Computed values

[GFN1-xTB (tight binding)] zinc-blende InP (F-43m): unit-cell volume (Z = 4) = 213.4 Å³
[r²SCAN] Nb5Te4 (No. 87): cell volume = 399.6 Å³, number of atoms in the cell = 18
[r²SCAN] Ca2O4Ti (No. 139): volume of the conventional unit cell = 173.0 Å³, number of formula units Z = 2
[r²SCAN] CsRb2Na15As6 (P31m): volume of the unit cell (24 atoms) = 701.9 Å³
[PBE+D2] Al3InN4 (No. 215): cell volume = 93.89 Å³, number of formula units Z = 1
[r²SCAN] orthorhombic perovskite O3SrZr (No. 62): volume of the unit cell (Z = 4) = 277.8 Å³
[r²SCAN] CoGe2NiSi2 (No. 160): volume of the unit cell (hexagonal axes) = 247.4 Å³, number of formula units Z = 3, volume per atom = 13.74 Å³
[PBE] Fe3GeMo3Sn (No. 6): conventional cell volume (Z = 1) = 118.3 Å³
[r²SCAN] Cu2GeTe3 (No. 36): unit-cell volume = 643.3 Å³, number of formula units Z = 4, volume per atom = 26.80 Å³
[LDA] In2PSb (No. 115): unit cell volume (4 atoms) = 114.6 Å³
[PBEsol] B6La (No. 221): unit cell volume = 70.42 Å³, number of atoms in the cell = 7
[r²SCAN+rVV10] Br2Ra (No. 189): volume of the unit cell = 322.3 Å³, number of atoms in the cell = 9